Calculations on substitutional Se on the P site (Se_P) (site 1 of 2) in GaAlPSb [Pm] (1 in 8) with PBEsol yield a substitution energy of 0.44 eV. With r²SCAN-L, we obtain for substitutional Cd on the Ti site (Cd_Ti) (7-fold site) in Ti5Se4 [I4/m] (1 in 15) a DOS near E_F (about ±0.4 eV) of 0.770 states/eV per atom. With r²SCAN with spin–orbit coupling, we obtain for p-type conduction in NaLiSe [Pnma] a 300 K Seebeck coefficient when doped to 1e+18 carriers per cubic centimeter of 551 μV/K, a 300 K Seebeck coefficient when doped to 1e+19 carriers per cubic centimeter of 356 μV/K, a 300 K Seebeck coefficient when doped to 1e+20 carriers per cubic centimeter of 184 μV/K and a 300 K Seebeck coefficient when doped to 1e+21 carriers per cubic centimeter of 64 μV/K. With PBEsol, we obtain for Ag2SiSe3 [P21/c] a compression modulus of 38 GPa. Calculations on trigonal Si3N4(10-10)/LaFeO3(001), fit 2 with r²SCAN+rVV10 yield a work of separation W_sep of 3.54 J m⁻², a shortest interatomic distance across the interface of 1.66 Å and an interfacial dipole of 3.19 eV. With r2SCAN, we obtain for barium indium niobate [P4/mmm] a ∂E_g/∂p of -35.4 meV/GPa, a computed volume deformation potential of the band gap a_V of 5.25 eV, a computed slope of the minimum direct gap vs. ln(V/V_0) of 0.80 eV and a modulus of hydrostatic compression of 148 GPa. Calculations on Ca vacancy in rock-salt CaS [Fm-3m] with r²SCAN with HSE06 band edges yield a spectral width of the emission at room temperature (e⁻ capture, initial q = -1) of 0.42 eV. Calculations on the interface between Zn0.8Y0.2O1.1 and GaN with r²SCAN with hybrid band edges (remark: a learned potential made the glass; this method failed a lab check: barrier for electrons) yield a CBO (Zn0.8Y0.2O1.1 relative to GaN) of -0.121 eV. Calculations on PtSi(101)/PtSn(10-10) with r²SCAN+rVV10 yield a work of separation W_sep of 1.82 J m⁻², a shortest interatomic distance across the interface of 2.60 Å and an interfacial contact potential of 0.579 eV. Calculations on TaSn3S4Se4 [P3m1] with rVV10 yield a DOS near E_F (about ±0.4 eV) of 0.275 states/eV per atom. Calculations on the (001) facet of alpha-cristobalite germanium oxide (7.2 Å film) with PBEsol yield a surface electron affinity (EA) of 5.87 eV. Calculations on Sr3NiP2 [Pnma] with r²SCAN+rVV10 yield an E_hull of 81 meV/atom, a cohesive energy of 3.95 eV atom⁻¹ and a density of 4.29 g/cm3.